When Nb5Ag (Cmmm) (-3% [100] uniaxial strain) is calculated with DFT (r2SCAN), the lattice constant a is 4.547 Å, the lattice constant b is 13.65 Å, the lattice constant c is 3.418 Å, the density is 8.961 g/cm³, the mean distance to the nearest neighbour is 2.817 Å and the shortest distance from Nb to its first shell of neighbours is 2.794 Å.
When ordered TaTiGe0.5Si0.5 (P4mm) is calculated with DFT (r2SCAN), the lattice constant a is 3.613 Å, the lattice constant c is 7.269 Å, the density is 9.770 g/cm³, the mean distance to the nearest neighbour is 2.610 Å, the shortest distance from Si to its first shell of neighbours is 2.608 Å and the longest distance from Si to its first shell of neighbours is 2.659 Å.